First-principles data

Q: What does r2SCAN give for HfWO5 (Amm2)?
A: The conventional cell volume is 197.3 Å³ and the number of formula units Z is 2.

Task: estimate the PET-MAD-S 1.6 (machine-learned potential) result for S (P3$_{2}$21, #154).
Answer: conventional cell volume 83.21 Å³ and number of atoms in the cell 3

Q: What does r2SCAN give for Cd$_{2}$Zn$_{3}$O$_{5}$ (Imm2, #44)?
A: The conventional cell volume is 269.3 Å³ and the number of atoms in the cell is 20.

Task: estimate the HSE06+D3 result for Tl$_{2}$CdHfO$_{4}$ (P2/m, #10).
Answer: conventional cell volume 248.5 Å³ and number of atoms in the cell 16

Q: What does GFN1-xTB (tight binding) give for Ir?
A: The conventional cell volume is 61.00 Å³, the number of atoms in the cell is 4 and the volume per atom is 15.25 Å³.

Q: What does PBEsol give for AlGa$_{2}$As$_{3}$ (P3m1, #156)?
A: The conventional cell volume is 138.0 Å³ and the number of formula units Z is 1.

Task: estimate the LDA result for B$_{5}$N$_{2}$P$_{2}$As (R3m, #160).
Answer: conventional cell volume (hexagonal axes) 283.3 Å³ and number of formula units Z 3

Q: What does PBEsol give for LiHfIrGe (F-43m)?
A: The conventional cell volume is 237.3 Å³ and the number of formula units Z is 4.

Task: estimate the r2SCAN result for HoHg$_{3}$ (P6$_{3}$/mmc, #194).
Answer: conventional cell volume 184.0 Å³ and number of formula units Z 2

Q: What does PBEsol give for Mg$_{2}$Zn$_{3}$O$_{5}$ (Imm2, #44)?
A: The conventional cell volume (20 atoms) is 236.9 Å³ and the volume per atom is 11.85 Å³.

Q: What does r2SCAN give for YCuAl (P-62m, #189)?
A: The conventional cell volume is 171.1 Å³ and the number of formula units Z is 3.

Task: estimate the r²SCAN+U result for La$_{3}$U$_{2}$O$_{10}$ (P1, #1).
Answer: conventional cell volume (Z = 2) 424.8 Å³

Q: What does EAM (force field) give for AuAg (Pm-3m, #221)?
A: The conventional cell volume (2 atoms) is 34.33 Å³ and the volume per atom is 17.16 Å³.

Task: estimate the MACE-MPA-0 (machine-learned potential) result for Sc$_{2}$GeSi (Amm2, #38).
Answer: conventional cell volume (8 atoms) 149.1 Å³

Q: What does PBEsol give for NiPdAg$_{2}$O$_{4}$ (P2/m, #10)?
A: The conventional cell volume is 98.98 Å³, the number of atoms in the cell is 8 and the volume per atom is 12.37 Å³.

Task: estimate the PBEsol result for W$_{3}$Pt (Pm-3n, #223).
Answer: conventional cell volume (8 atoms) 124.2 Å³